Simulation summary

With DFT-r2SCAN, we obtain for Fe1 Si1 Ta4 (P4/mcc, #124) a volume per atom of 16 Å3/atom. With HSE06+SOC, we obtain for Ba2 Ga1 O1 Sb1 (P2₁/m, #11) a zero-doping Seebeck coefficient at 300 K in the third most conductive principal direction of 176 μV/K, a zero-doping Seebeck coefficient at 600 K in the third most conductive principal direction of 147 μV/K and a zero-doping Seebeck coefficient at 900 K in the third most conductive principal direction of 131 μV/K. With DFT-r2SCAN, we obtain for thiospinel zinc thiochromite a Zn 3d PDOS per atom integrated over occupied states of 10, an occupied Zn 3d band center relative to the valence band maximum of -6.64 eV, a Cr 3d PDOS per atom integrated over occupied states of 4.7, an occupied Cr 3d band center relative to the valence band maximum of -2.06 eV, a S 3p PDOS per atom integrated over occupied states of 4.8 and an occupied S 3p band center relative to the valence band maximum of -2.93 eV. With DFT-r2SCAN, we obtain for ScRhPt6 (P4/mmm) a Fermi-level DOS including spin-orbit effects of 1.02 per eV per atom and an E_coh (SOC) of 5.53 eV/atom. Calculations on La2RhAuCd4 (Amm2) with DFT-r2SCAN yield a maximum ρλ over the transport axes of 45.3 ×10⁻¹⁶ Ω m². Calculations on As1 Cu1 O2 (P1̄, #2) with r²SCAN+rVV10 yield a calculated Eg (direct) of 1.41 eV. Calculations on Au3 Fe2 Ir2 Pt1 (Pmmm, #47) with PBEsol+DMFT yield a max. long-lived d moment (PM state) of 2.779 μB and a maximum equal-time d-shell moment of 2.942 μB. With HISS, we obtain for Ag1 Pd2 Pt2 Sr1 (Imm2, #44) a N(E) within ~0.4 eV of EF of 0.391 states/eV per atom, a modulus of rigidity (Hill average) of 42.54 GPa, a Young's modulus (Voigt–Reuss–Hill average) of 114.3 GPa, a Γ-point frequency of the computational cell's topmost phonon branch of 244.1 cm-1, a formation energy referenced to the F4̄3m phases of SrPd₄Ag and SrPt₄Ag of 7.581 meV atom⁻¹ and a VRH Poisson's ratio of 0.343. Calculations on As2 Bi1 Se3 Y6 (C2/m, #12) with r²SCAN+rVV10 yield an Y 4d PDOS per atom integrated over occupied states of 2.1, a Bi 6s PDOS per atom integrated over occupied states of 1.5, an occupied Bi 6s band center relative to the Fermi level of -11.54 eV, a Bi 6p PDOS per atom integrated over occupied states of 3.8, an occupied Bi 6p band center relative to the Fermi level of -2.84 eV and an As 4s PDOS per atom integrated over occupied states of 1.5. With DFT-r2SCAN, we obtain for L12 hafnium trialuminide a single-axis rms displacement u_rms (Hf, 298 K) of 0.063 Å and a single-axis rms displacement u_rms (Al, 298 K) of 0.077 Å. Calculations on Co1 Te1 Y4 (Pnma, #62) with r²SCAN+DMFT at 600 K with a fixed double counting, paramagnetic yield a PM-state E_gap (DMFT) of 0.0 eV, a ratio of the DMFT effective mass to the band mass of 1.05, a γ_DMFT per f.u. of 13.4 mJ/(mol K²), a largest DMFT instantaneous local moment m_inst along the spin quantisation axis of 1.42 μB and a largest long-time local moment (z component, paramagnetic DMFT) of 0.10 μB. Calculations on the (100) surface of LaZnIn5 (P4/mmm) (ending in half a plane of In over LaZnIn2) with DFT-r2SCAN yield a vacuum work function of 4.1 eV. With r²SCAN+rVV10, we obtain for BaIn2Se4 (Cccm) an average Ba Bader charge of 1.50 e, an average In Bader charge of 1.13 e and an average Se Bader charge of -0.94 e. With DFT-r2SCAN, we obtain for Al1 Cu1 Hf1 Pd1 (F4̄3m, #216) a hafnium 5d density of states at the Fermi energy per eV per hafnium atom of 0.71, a palladium 4d density of states at the Fermi energy per eV per palladium atom of 0.18, a copper 3d density of states at the Fermi energy per eV per copper atom of 0.14 and an aluminum 3p density of states at the Fermi energy per eV per aluminum atom of 0.27. Calculations on IrCo5 (P-62m) with MACE-MPA-0 (machine-learned potential) yield a modulus of rigidity (Hill average) of 102.9 GPa, a Young's modulus (Voigt–Reuss–Hill average) of 265.7 GPa, an elastic modulus C11 of 367.4 GPa, an elastic modulus C12 of 156.1 GPa, an elastic modulus C13 of 115.8 GPa and an elastic modulus C33 of 400.6 GPa. With DFT-r2SCAN, we obtain for Ag1 Pd8 (I4/mmm, #139) an elastic constant C11 of 258 GPa, an elastic constant C12 of 106 GPa, an elastic constant C13 of 151 GPa, an elastic constant C33 of 210 GPa, an elastic constant C44 of 77.5 GPa and an elastic constant C66 of 26.8 GPa.